Computed values

Ta6Cr5Mn (Immm)
functional: r2SCAN meta-GGA
E_hull: 74 meV per atom
energy of cohesion: 5.65 eV/atom
DOS(EF): 0.74 per eV per atom
band-structure Sommerfeld coefficient γ_band: 21.0 mJ/(mol K²)
calculated density: 13.15 g/cc
ΔEf with SOC: 0.036 eV/atom

Sc2ZrC2 (R-3m)
functional: r2SCAN meta-GGA
E_hull: 8 meV per atom
energy of cohesion: 6.54 eV/atom
DOS(EF): 0.41 per eV per atom
band-structure Sommerfeld coefficient γ_band: 4.80 mJ/(mol K²)
calculated density: 4.19 g/cc

LaNiAgGe2 (I-4m2)
functional: r2SCAN meta-GGA
E_hull: 125 meV per atom
energy of cohesion: 4.37 eV/atom
DOS(EF): 0.43 per eV per atom
band-structure Sommerfeld coefficient γ_band: 5.05 mJ/(mol K²)
calculated density: 7.84 g/cc

ScMo2Al (F-43m)
functional: r2SCAN meta-GGA
E_hull: 70 meV per atom
energy of cohesion: 4.92 eV/atom
DOS(EF): 0.04 per eV per atom
band-structure Sommerfeld coefficient γ_band: 0.40 mJ/(mol K²)
calculated density: 6.64 g/cc

La5Si3O (P63/mcm)
functional: r2SCAN meta-GGA
E_hull: 25 meV per atom
energy of cohesion: 5.31 eV/atom
DOS(EF): 0.51 per eV per atom
band-structure Sommerfeld coefficient γ_band: 10.89 mJ/(mol K²)
calculated density: 5.66 g/cc

Ti2FeRhSb2 (R3m)
functional: r2SCAN meta-GGA
E_hull: 21 meV per atom
energy of cohesion: 4.73 eV/atom
DOS(EF): 0.34 per eV per atom
band-structure Sommerfeld coefficient γ_band: 4.80 mJ/(mol K²)
calculated density: 7.48 g/cc
ΔEf with SOC: -0.636 eV/atom

Sc4GaCBi (Cmcm)
functional: r2SCAN meta-GGA
E_hull: 36 meV per atom
energy of cohesion: 4.89 eV/atom
DOS(EF): 0.10 per eV per atom
band-structure Sommerfeld coefficient γ_band: 1.68 mJ/(mol K²)
calculated density: 5.41 g/cc
ΔEf with SOC: -0.757 eV/atom

Sr5In4Ga (P4/mmm)
functional: r2SCAN meta-GGA
E_hull: 45 meV per atom
energy of cohesion: 2.65 eV/atom
DOS(EF): 0.51 per eV per atom
band-structure Sommerfeld coefficient γ_band: 12.0 mJ/(mol K²)
calculated density: 4.94 g/cc

SrFeSn3 (I4mm)
functional: r2SCAN meta-GGA
E_hull: 170 meV per atom
energy of cohesion: 3.44 eV/atom
DOS(EF): 0.58 per eV per atom
band-structure Sommerfeld coefficient γ_band: 6.80 mJ/(mol K²)
calculated density: 6.42 g/cc
ΔEf with SOC: -0.193 eV/atom

Au3Sn2Bi2 (C2/m)
functional: r2SCAN+rVV10
E_hull: 27 meV per atom
energy of cohesion: 3.40 eV/atom
DOS(EF): 0.39 per eV per atom
band-structure Sommerfeld coefficient γ_band: 6.37 mJ/(mol K²)
calculated density: 11.62 g/cc
ΔEf with SOC: -0.036 eV/atom

VFeGa (I4mm)
functional: r2SCAN meta-GGA
E_hull: 101 meV per atom
energy of cohesion: 4.18 eV/atom
DOS(EF): 0.79 per eV per atom
band-structure Sommerfeld coefficient γ_band: 5.61 mJ/(mol K²)
calculated density: 7.56 g/cc

V7Ni (Im-3m)
functional: r2SCAN meta-GGA
E_hull: 33 meV per atom
energy of cohesion: 4.72 eV/atom
DOS(EF): 0.94 per eV per atom
band-structure Sommerfeld coefficient γ_band: 17.68 mJ/(mol K²)
calculated density: 6.71 g/cc

Pt2InSn2 (P63/mmc)
functional: r2SCAN meta-GGA
E_hull: 28 meV per atom
energy of cohesion: 4.61 eV/atom
DOS(EF): 0.34 per eV per atom
band-structure Sommerfeld coefficient γ_band: 4.00 mJ/(mol K²)
calculated density: 11.47 g/cc
ΔEf with SOC: -0.525 eV/atom

BaAu10In (Pmmm)
functional: r2SCAN meta-GGA
E_hull: 38 meV per atom
energy of cohesion: 3.48 eV/atom
DOS(EF): 0.35 per eV per atom
band-structure Sommerfeld coefficient γ_band: 9.8 mJ/(mol K²)
calculated density: 14.37 g/cc
ΔEf with SOC: -0.257 eV/atom

MgRh5 (Cmmm)
functional: r2SCAN meta-GGA
E_hull: 64 meV per atom
energy of cohesion: 4.94 eV/atom
DOS(EF): 1.23 per eV per atom
band-structure Sommerfeld coefficient γ_band: 17.34 mJ/(mol K²)
calculated density: 10.6 g/cc

Ba2RhZn (R3m)
functional: r2SCAN+rVV10
E_hull: 0.0 meV per atom
energy of cohesion: 3.31 eV/atom
DOS(EF): 0.74 per eV per atom
band-structure Sommerfeld coefficient γ_band: 6.96 mJ/(mol K²)
calculated density: 5.19 g/cc

YTiAs2 (R-3m)
functional: r2SCAN meta-GGA
E_hull: 94 meV per atom
energy of cohesion: 4.98 eV/atom
DOS(EF): 0.38 per eV per atom
band-structure Sommerfeld coefficient γ_band: 3.56 mJ/(mol K²)
calculated density: 5.75 g/cc

CaAu4Ga2Sn (R-3m)
functional: r2SCAN meta-GGA
E_hull: 84 meV per atom
energy of cohesion: 3.45 eV/atom
DOS(EF): 0.28 per eV per atom
band-structure Sommerfeld coefficient γ_band: 5.28 mJ/(mol K²)
calculated density: 10.87 g/cc
ΔEf with SOC: -0.368 eV/atom

Ho2CoIn8 (P4/mmm)
functional: r2SCAN meta-GGA
E_hull: 0.0 meV per atom
DOS(EF): 0.37 per eV per atom
band-structure Sommerfeld coefficient γ_band: 9.6 mJ/(mol K²)
calculated density: 8.72 g/cc
total mag. moment w/o 4f contribution: 0.00 μB per formula unit

Cs3Cr2Br7 (I4/mmm)
functional: r2SCAN+U+rVV10
E_hull: 19 meV per atom
DOS(EF): 0.21 per eV per atom
band-structure Sommerfeld coefficient γ_band: 6.0 mJ/(mol K²)
calculated density: 4.46 g/cc

MgZnGa5 (P4/mmm)
functional: r2SCAN meta-GGA
E_hull: 105 meV per atom
energy of cohesion: 2.45 eV/atom
DOS(EF): 0.36 per eV per atom
band-structure Sommerfeld coefficient γ_band: 5.95 mJ/(mol K²)
calculated density: 5.78 g/cc

HoMnCu4P3 (Pnma)
functional: r2SCAN meta-GGA
E_hull: 0.0 meV per atom
DOS(EF): 0.05 per eV per atom
band-structure Sommerfeld coefficient γ_band: 0.99 mJ/(mol K²)
calculated density: 7.38 g/cc
total mag. moment w/o 4f contribution: 0.00 μB per formula unit

Mn2Cm2O7 (Fd-3m)
functional: r2SCAN+U
E_hull: 19 meV per atom
DOS(EF): 0.02 per eV per atom
band-structure Sommerfeld coefficient γ_band: 0.06 ×10⁻⁴ k_B/K per atom
calculated density: 9.15 g/cc
net magnetisation: 20 μB per formula unit
ΔEf with SOC: -2.699 eV/atom

Cr2Mn3Ga (P4/mmm)
functional: r2SCAN meta-GGA
E_hull: 57 meV per atom
energy of cohesion: 3.31 eV/atom
DOS(EF): 0.63 per eV per atom
band-structure Sommerfeld coefficient γ_band: 8.94 mJ/(mol K²)
calculated density: 6.52 g/cc

ScFeC (C2/m)
functional: r2SCAN meta-GGA
E_hull: 203 meV per atom
energy of cohesion: 5.64 eV/atom
DOS(EF): 0.40 per eV per atom
band-structure Sommerfeld coefficient γ_band: 2.82 mJ/(mol K²)
calculated density: 5.35 g/cc

Ni5Si (P-62m)
functional: r2SCAN meta-GGA
E_hull: 49 meV per atom
energy of cohesion: 4.90 eV/atom
DOS(EF): 0.95 per eV per atom
band-structure Sommerfeld coefficient γ_band: 13.44 mJ/(mol K²)
calculated density: 8.55 g/cc

Ba2Au15Sn2 (R-3m)
functional: r2SCAN meta-GGA
E_hull: 30 meV per atom
energy of cohesion: 3.57 eV/atom
DOS(EF): 0.31 per eV per atom
band-structure Sommerfeld coefficient γ_band: 13.7 mJ/(mol K²)
calculated density: 14.37 g/cc
ΔEf with SOC: -0.304 eV/atom

Hf2NiRu (P4/mmm)
functional: r2SCAN meta-GGA
E_hull: 84 meV per atom
energy of cohesion: 6.52 eV/atom
DOS(EF): 0.56 per eV per atom
band-structure Sommerfeld coefficient γ_band: 5.28 mJ/(mol K²)
calculated density: 13.08 g/cc
ΔEf with SOC: -0.606 eV/atom

TiSb3S8 (R-3m)
functional: r2SCAN+rVV10
E_hull: 61 meV per atom
energy of cohesion: 3.68 eV/atom
DOS(EF): 0.26 per eV per atom
band-structure Sommerfeld coefficient γ_band: 7.2 mJ/(mol K²)
calculated density: 4.05 g/cc
ΔEf with SOC: -0.518 eV/atom

Sr2Ir3PdGa4 (P-4m2)
functional: r2SCAN meta-GGA
E_hull: 23 meV per atom
energy of cohesion: 4.72 eV/atom
DOS(EF): 0.38 per eV per atom
band-structure Sommerfeld coefficient γ_band: 9.0 mJ/(mol K²)
calculated density: 9.87 g/cc
ΔEf with SOC: -0.655 eV/atom

Cu5Au2Zn5 (C2/m)
functional: r2SCAN meta-GGA
E_hull: 12 meV per atom
energy of cohesion: 2.93 eV/atom
DOS(EF): 0.26 per eV per atom
band-structure Sommerfeld coefficient γ_band: 7.3 mJ/(mol K²)
calculated density: 10.73 g/cc
ΔEf with SOC: -0.135 eV/atom

Ba2PdAg3Sn4 (P-4m2)
functional: r2SCAN meta-GGA
E_hull: 38 meV per atom
energy of cohesion: 3.46 eV/atom
DOS(EF): 0.50 per eV per atom
band-structure Sommerfeld coefficient γ_band: 11.7 mJ/(mol K²)
calculated density: 7.44 g/cc
ΔEf with SOC: -0.478 eV/atom